Simulation summary

PBEsol predicts that Gd2Pd2In (P4/mbm) has a unit-cell volume (Z = 2) of 217.2 Å³.

r2SCAN predicts that Nb2NiN2 (I4/mmm, no. 139) has a volume of the unit cell (10 atoms) of 109.1 Å³ and a volume per atom of 10.91 Å³.

r2SCAN+U predicts that V2CrGaO6 (R3, no. 146) has a cell volume V (hexagonal axes) of 299.1 Å³ and a number of atoms in the cell of 30.

SevenNet-l3i5 (machine-learned potential) predicts that InCu3Au4 (Fmmm, no. 69) (remark: doubtful: it relaxed to a cell whose proportions differ from the given one's by over 8%) has a unit cell volume of 520.6 Å³, a number of formula units Z of 4 and a volume per atom of 16.27 Å³.

r2SCAN predicts that AuPt2Mg3GdLa2 (Amm2, no. 38) has a volume of the unit cell (18 atoms) of 419.8 Å³.

r2SCAN predicts that Zn3HgPt4 (Pmmm, no. 47) has a conventional cell volume (8 atoms) of 120.9 Å³.

r2SCAN gives lead metastannate (C2/m, no. 12) a unit cell volume (Z = 4) of 300.2 Å³.

MACE-MPA-0 (machine-learned potential) predicts that SnCdTeO6 (P312, no. 149) has a cell volume V of 121.2 Å³ and a number of atoms in the cell of 9.

HSE06 gives NbHfSi2C4 (P3m1, no. 156) a cell volume V (Z = 1) of 100.9 Å³ and a volume per atom of 12.61 Å³.

PBEsol gives VTi2ZrN4 (R-3m, no. 166) a volume of the conventional unit cell (hexagonal axes) of 232.3 Å³ and a number of atoms in the cell of 24.

PET-OMat-S (machine-learned potential) gives InLiCs2Cl4 (P4mm, no. 99) a unit cell volume (8 atoms) of 299.3 Å³.

r2SCAN+rVV10 gives K5CsO2I2 (P4/mmm, no. 123) a unit cell volume of 310.3 Å³ and a number of formula units Z of 1.

WC gives SnGe (P3m1, no. 156) a unit-cell volume (8 atoms) of 228.7 Å³.

PET-OMat-S (machine-learned potential) predicts that iron mononitride (I4/mmm, no. 139) has a conventional cell volume of 32.84 Å³ and a number of formula units Z of 2.

r2SCAN predicts that CoFeBaP2 (I-4m2, no. 119) has a unit cell volume (10 atoms) of 183.5 Å³.

r2SCAN predicts that CoNiGe4 (R-3m) has a conventional cell volume (hexagonal axes) of 267.6 Å³, a number of atoms in the cell of 18 and a volume per atom of 14.86 Å³.

r2SCAN predicts that NiPt2Hf3Ge3 (P3m1, no. 156) has a volume of the unit cell (9 atoms) of 165.3 Å³ and a volume per atom of 18.37 Å³.

r2SCAN predicts that monazite terbium(III) phosphate has a volume of the conventional unit cell (24 atoms) of 273.8 Å³.

PBEsol gives wolframite-type nickel(II) molybdate (remark: not the ground state) a unit cell volume (Z = 2) of 122.7 Å³.

r2SCAN gives Zr2CSi (Pmc21, no. 26) a unit cell volume (Z = 2) of 117.3 Å³.

PBEsol predicts that In2CaI4 (C2/m, no. 12) has a conventional cell volume of 541.1 Å³ and a number of formula units Z of 2.

MACE-MPA-0 (machine-learned potential) gives TiInAgCu2Se4 (P-42m, no. 111) a cell volume V (9 atoms) of 240.0 Å³.

PBEsol gives PbSi4C5 (I-4, no. 82) a volume of the conventional unit cell (Z = 2) of 230.4 Å³.

LC-ωPBE predicts that Al4Ga3Sb7 (I-4m2, no. 119) has a unit cell volume of 775.8 Å³, a number of formula units Z of 2 and a volume per atom of 27.71 Å³.